First-principles data

Crystal, Symmetry, Method, Result
CO2, "Cmce, #64", rev-vdW-DF2, unit cell volume (Z = 4) 170.7 Å³
WRuCu2, I-4m2, HSE12s, unit cell volume (8 atoms) 104.1 Å³
Pb6S2TeSe3, "Amm2, #38", PET-MAD-S 1.6 (machine-learned potential), unit cell volume 711.4 Å³; number of atoms in the cell 24
Sr2CuO2Br, "R-3m, #166", r²SCAN, unit cell volume (hexagonal axes) 400.9 Å³; number of formula units Z 3; volume per atom 22.27 Å³
Ga3BP4, "R3m, #160", GGA-PBEsol, "unit cell volume (hexagonal axes, Z = 3) 429.8 Å³"
ZnAl2O4 spinel, "Fd-3m, #227", DFT-LDA, unit cell volume 514.5 Å³; number of formula units Z 8; volume per atom 9.188 Å³
CuIrO3, "P2/m, #10", r²SCAN, unit cell volume 109.3 Å³; number of atoms in the cell 10
TiVGeSi3, "C2, #5", GGA-PBEsol, unit cell volume (12 atoms) 162.2 Å³
Hg4Sn2SiGeAs8, "Amm2, #38", GGA-PBEsol, unit cell volume 846.2 Å³; number of formula units Z 2; volume per atom 26.44 Å³
LaSeF, "P6_3/mmc, #194", AM05, unit cell volume (6 atoms) 124.9 Å³; volume per atom 20.82 Å³
Mn2InB2, Cmmm, GGA-PBEsol, unit cell volume 101.8 Å³; number of atoms in the cell 10; volume per atom 10.18 Å³
Ba2YInTe5, "Cmc2_1, #36", r²SCAN, unit cell volume 1339 Å³; number of formula units Z 4
C8H7ClO2, "P2_1/c, #14", r²SCAN+rVV10, unit cell volume (Z = 4) 741.6 Å³
CsMoBr3, "P-6m2, #187", r²SCAN+rVV10, unit cell volume 304.7 Å³; number of atoms in the cell 10; volume per atom 30.47 Å³
Pb2CuO(PO4)(SO4), "P2_1/m, #11", r²SCAN, unit cell volume (28 atoms) 367.6 Å³; volume per atom 13.13 Å³
K2MgSiO4, "Pca2_1, #29", r²SCAN+rVV10, unit cell volume 917.8 Å³; number of atoms in the cell 64
Nb3Ru, "Fm-3m, #225", HSE, unit cell volume (Z = 4) 262.1 Å³
Mg6RhAg, "I4/mmm, #139", r²SCAN, unit cell volume (16 atoms) 306.7 Å³
Cd3ZnTe4, "R3m, #160", Stillinger-Weber (force field), unit cell volume (hexagonal axes) 778.4 Å³; number of atoms in the cell 24
In5NSb4, "R3m, #160", r²SCAN, unit cell volume (hexagonal axes) 935.3 Å³; number of atoms in the cell 30
TaMo8, "I4/mmm, #139", SevenNet-0 (machine-learned potential), unit cell volume (Z = 2) 291.3 Å³; volume per atom 16.18 Å³
LaSb3S6, P21/m, r²SCAN+D4, unit cell volume 514.8 Å³; number of formula units Z 2
CrMnTe2, "P4/mmm, #123", GGA-PBE, unit cell volume (4 atoms) 93.75 Å³
ZrN, "P-62m, #189", r²SCAN-L, unit cell volume (6 atoms) 79.41 Å³